At the PET-OMAD-S (machine-learned potential) level, Cd2SSe [Cm] shows a unit cell volume of 211.2 Å³ and a number of formula units Z of 2.
According to PBE, Ti5C2N3 [Immm] has a unit cell volume of 196.5 Å³ and a number of atoms in the cell of 20.
According to PBEsol, Al3Cr [P63/mmc] has a unit cell volume (8 atoms) of 115.1 Å³ and a volume per atom of 14.39 Å³.
At the PBE level, Ti2WMoSi4 [Pmm2] shows a unit cell volume of 118.0 Å³ and a number of formula units Z of 1.
At the PBEsol level, PbBi2FeO6 [R3] shows a unit cell volume (hexagonal axes, Z = 6) of 843.9 Å³.
At the PBE level, Co3Fe [Fm-3m] shows a unit cell volume (Z = 4) of 179.8 Å³.
At the PBEsol level, MoTa3 [Fm-3m] shows a unit cell volume of 271.4 Å³, a number of atoms in the cell of 16 and a volume per atom of 16.96 Å³.
According to r²SCAN, dipotassium tungstate [P-3m1] has a unit cell volume of 265.7 Å³ and a number of atoms in the cell of 14.